Simulation summary

MgV3O8 [P2_1/c] by r2SCAN+U => volume per atom 12.4 Å3/atom
AsPO5 [C2/c], (011) slab by r2SCAN+rVV10 => specific surface energy 1.09 J/m^2